## bromophenylboronic acid (C₆H₆BBrO₂) (#2)
r2SCAN+rVV10 results
elastic constant (C24): -3.5 GPa
elastic constant (C25): 0.6 GPa
elastic constant (C26): 1.2 GPa
elastic constant (C34): -3.5 GPa
elastic constant (C35): 3.1 GPa
elastic constant (C36): -2.5 GPa

## silicon (Si), sulfur–selenium complex (SSi–SeSi)
DFT-r2SCAN results
binding energy (positive if they attract) (S_Si(+1) + Se_Si(+1) → S_Si–Se_Si(+2)): 1.84 eV
binding energy (positive if they attract) (S_Si(+1) + Se_Si(0) → S_Si–Se_Si(+1)): 1.99 eV
binding energy (positive if they attract) (S_Si(0) + Se_Si(0) → S_Si–Se_Si(0)): 1.90 eV

## BaNa₄Ge₂Si₁₀B₂O₃₀ (#2), neutral oxygen vacancy (VO), oxygen-rich environment
DFT-r2SCAN results
formation energy: 5.04 eV

## In₄ScLiS₈ (#160)
DFT-HSE06 results
calculated band gap: 1.85 eV

## AgSnO₅P (#15), interstitial silver (Agᵢ), at the chemical potentials of the host's decomposition phases
r2SCAN with HSE06 band edges results
remark: further charges may be stable
formation energy with Fermi level in mid gap: 2.11 eV

## Ni₂Fe₇ (#162)
MEAM (force field) results
bulk modulus: 174 GPa

## TaCrBa₂O₆ (#225), for T = 600 K
r2SCAN+U results
cubic forces at classical thermal displacements percent of harmonic: 21
four phonon percent of heat carrying phonons scattering: 9
tunnelling percent of conductivity: 8

## diselenium pentoxide (Se₂O₅) (#14), (001) surface plane, outermost layer O, subsurface O and Se, from the bulk band edges
DFT-HSE06 results
surface electron affinity: 4.34 eV

## TaHfSi₂ (#11)
DFT-r2SCAN results
bulk modulus: 184 GPa

## Al₂GaSr₂ (#12)
DFT-r2SCAN results
states at the Fermi level: 0.49 per eV per atom

## La(0001) (P6₃/mmc)/Li₃N(101̄0) (P6/mmm)
r2SCAN+rVV10 results
shortest distance across: 2.49 Å
interface dipole: 2.19 eV

## Al₄GaIrY (#123)
DFT-r2SCAN results
interband ε2 (3 eV): 13
interband ε2 (5 eV): 13

## MnTlCl₄ (#66)
r2SCAN+U+rVV10 results
magnetic moment: 0.00 μB/atom

## Bi₃Sn₂Ca₂ (#12)
r2SCAN+rVV10 results
unscreened plasma energy of free electrons: 2.41 eV
least unscreened plasma energy over polarisations: 1.16 eV
lowest plasmon: 12.83 eV
sunlight absorbed by an opaque piece: 47 %
daylight through a 10 nm film: 19 %
width of hyperbolic range: 0.04 eV

## α-sodium metaaluminate, for T = 300 K
DFT-r2SCAN results
frequency below which heat is carried in 100 nm grains (50%): 230 cm-1
frequency below which heat is carried in 100 nm grains (90%): 441 cm-1

## Sc₀.₉Lu₀.₁O₁.₅ deposited on GaN
r2SCAN with hybrid band edges results
remark: a learned potential made the glass
hole barrier: 0.919 eV